DFT results

Formula & Space group & Theory & Result \\
\hline
Ba3ScPo2Se3 & P63/mcm & r²SCAN+rVV10 & total spin moment 0.00 μB per formula unit \\
CdMnSSe & Cm, monoclinic & PBEsol & magnetic moment 0.00 μB/formula unit \\
Ba5Ru2O10 & P63/mmc, hexagonal & r²SCAN & total spin moment per formula unit 0.00 μB \\
Y2ScTc & Pnma, orthorhombic & r²SCAN & magnetic moment per formula unit 0.00 μB \\